When ZnFeSi$_{2}$O$_{6}$ in C2/c, No. 15 (at 600 K) is calculated with r2SCAN+U, the κ-weighted median phonon group velocity for transport along the least conductive direction is 2.4 km s⁻¹ and the median lifetime of the phonons responsible for heat conduction along the hardest heat-flow direction is 4.7 ps.
We ran r2SCAN+U+rVV10 on iron(II) iodide in C2/m, No. 12 (at 300 K) and found that its κ-weighted median phonon group velocity for transport along the least conductive direction is 1.1 km s⁻¹ and its median lifetime of the phonons responsible for heat conduction along the hardest heat-flow direction is 26 ps.
When MnPd$_{2}$O$_{6}$ (manganese palladium oxide) in P$\bar{3}$1m, No. 162 (at 600 K) is calculated with r2SCAN+rVV10, the median speed of the phonons responsible for heat conduction along the easiest heat-flow direction is 3.7 km s⁻¹ and the median phonon lifetime (heat-carrying modes, κ$_{max}$ direction) is 11 ps.
When BiMgIrO$_{6}$ (bismuth magnesium iridium oxide) in P$\bar{3}$1c, No. 163 (at 600 K) is calculated with r²SCAN, the κ-weighted median phonon group velocity for transport along the least conductive direction is 1.3 km s⁻¹ and the median lifetime of the phonons responsible for heat conduction along the hardest heat-flow direction is 4.6 ps.